Calculated properties

Compound & Space group & Theory & Undoped Seebeck coefficient (900 K) [μV/K] \\
\hline
CdSiP2 & I-42d & r²SCAN + spin-orbit coupling & -352 \\